NaNbWO6 [#146] / r2SCAN / total magnetic moment: 0.00 μB per formula unit